Computed values

- Zr27O11 (P321): r²SCAN unit cell volume (Z = 1) 647.1 Å³
- CdSe (Fm$\bar{3}$m): GGA-PBEsol unit cell volume (Z = 4) 179.0 Å³
- CuZn2AlTe4 (I-42m): r²SCAN unit cell volume (16 atoms) 447.4 Å³
- AlNiY$_2$ (P4/mmm): SevenNet-l3i5 (machine-learned potential) unit cell volume 85.93 Å³, number of formula units Z 1
- 4H-Ge (P6$_3$/mmc): MS2 unit cell volume (8 atoms) 183.8 Å³
- SrSb (P$\bar{6}$2m): r2SCAN+rVV10 unit cell volume 445.1 Å³, number of atoms in the cell 12, volume per atom 37.09 Å³
- ordered Sr$_{0.5}$Ca$_{0.5}$AlSiN$_3$ (P1): r²SCAN unit cell volume 143.9 Å³, number of atoms in the cell 12
- ordered Hf$_{0.5}$Zr$_{0.5}$Nb$_2$MoC$_3$ (Pm): GGA-PBEsol unit cell volume (14 atoms) 171.9 Å³
- Ga$_3$FeMn$_2$ (P4/mmm): GGA-PBEsol unit cell volume 75.71 Å³, number of atoms in the cell 6
- FeSrF$_4$ (I4/mcm): r2SCAN+U unit cell volume 353.8 Å³, number of formula units Z 4, volume per atom 14.74 Å³
- Ag$_2$CaS$_2$ (P$\bar{3}$m1): DFT-LDA unit cell volume (5 atoms) 95.66 Å³, volume per atom 19.13 Å³
- PbSbF$_5$ (Imm2): r2SCAN+rVV10 unit cell volume 223.7 Å³, number of atoms in the cell 14, volume per atom 15.98 Å³